Calculated properties

[r2SCAN + spin-orbit coupling] Ca₂P₂Se₆ [P2₁/c], p-type transport: Seebeck coefficient at 600 K and a carrier concentration of 1e+18 cm⁻³ = 748 μV K⁻¹, Seebeck coefficient at 600 K and a carrier concentration of 1e+19 cm⁻³ = 549 μV K⁻¹, Seebeck coefficient at 600 K and a carrier concentration of 1e+20 cm⁻³ = 351 μV K⁻¹, Seebeck coefficient at 600 K and a carrier concentration of 1e+21 cm⁻³ = 155 μV K⁻¹
[r2SCAN] Mo₂MnB₂ [Immm]: magnetization = 0.49 T, spin polarization of the density of states at the Fermi level = -8 %